r2SCAN+rVV10 run on monoclinic C6H16Br4Cu2N2 (No. 14) finished: lattice vibrational entropy at 50 K = 81 J/(mol K), lattice vibrational entropy at 100 K = 186 J/(mol K), lattice vibrational entropy at 200 K = 342 J/(mol K), lattice vibrational entropy at 298 K = 453 J/(mol K), lattice vibrational entropy at 600 K = 720 J/(mol K), lattice vibrational entropy at 1000 K = 981 J/(mol K)
r²SCAN run on tetragonal Cd2GeSiP4 (No. 82) finished: lattice vibrational entropy at 50 K = 27.2 J/(mol K), lattice vibrational entropy at 100 K = 74.4 J/(mol K), lattice vibrational entropy at 200 K = 160.0 J/(mol K), lattice vibrational entropy at 298 K = 224.8 J/(mol K), lattice vibrational entropy at 600 K = 354.4 J/(mol K), lattice vibrational entropy at 1000 K = 453.6 J/(mol K)
r²SCAN run on hexagonal Mo-Ru compound MoRu3 (No. 187) finished: lattice vibrational entropy at 50 K = 7.2 J/(mol K), lattice vibrational entropy at 100 K = 34.8 J/(mol K), lattice vibrational entropy at 200 K = 87.2 J/(mol K), lattice vibrational entropy at 298 K = 123.2 J/(mol K), lattice vibrational entropy at 600 K = 190.8 J/(mol K), lattice vibrational entropy at 1000 K = 241.2 J/(mol K)
r²SCAN run on tetragonal Cs-In compound CsIn3 (No. 119) finished: lattice vibrational entropy at 50 K = 53.2 J/(mol K), lattice vibrational entropy at 100 K = 106.8 J/(mol K), lattice vibrational entropy at 200 K = 171.2 J/(mol K), lattice vibrational entropy at 298 K = 210.0 J/(mol K), lattice vibrational entropy at 600 K = 279.2 J/(mol K), lattice vibrational entropy at 1000 K = 330.0 J/(mol K)
r²SCAN run on rhombohedral boron phosphide (BP) (No. 166) finished: lattice vibrational entropy at 50 K = 0.2 J/(mol K), lattice vibrational entropy at 100 K = 2.0 J/(mol K), lattice vibrational entropy at 200 K = 10.2 J/(mol K), lattice vibrational entropy at 298 K = 19.8 J/(mol K), lattice vibrational entropy at 600 K = 45.6 J/(mol K), lattice vibrational entropy at 1000 K = 68.8 J/(mol K); vs lab value: BP (cubic, F-43m): standard entropy = 6.4 cal/(mol K) (298 K)
r²SCAN run on omega-tungsten diboride (WB2) finished: lattice vibrational entropy at 50 K = 1.8 J/(mol K), lattice vibrational entropy at 100 K = 9.6 J/(mol K), lattice vibrational entropy at 200 K = 27.0 J/(mol K), lattice vibrational entropy at 298 K = 43.5 J/(mol K), lattice vibrational entropy at 600 K = 84.0 J/(mol K), lattice vibrational entropy at 1000 K = 119.1 J/(mol K)
r²SCAN run on rhombohedral LiSr3Be3(BO3)3F4 (No. 160) finished: lattice vibrational entropy at 50 K = 25 J/(mol K), lattice vibrational entropy at 100 K = 99 J/(mol K), lattice vibrational entropy at 200 K = 253 J/(mol K), lattice vibrational entropy at 298 K = 384 J/(mol K), lattice vibrational entropy at 600 K = 690 J/(mol K), lattice vibrational entropy at 1000 K = 954 J/(mol K)
r2SCAN+U run on tetragonal strontium calcium manganese oxide (Sr3CaMn2O8) (No. 99) finished: lattice vibrational entropy at 50 K = 14 J/(mol K), lattice vibrational entropy at 100 K = 66 J/(mol K), lattice vibrational entropy at 200 K = 186 J/(mol K), lattice vibrational entropy at 298 K = 290 J/(mol K), lattice vibrational entropy at 600 K = 505 J/(mol K), lattice vibrational entropy at 1000 K = 678 J/(mol K)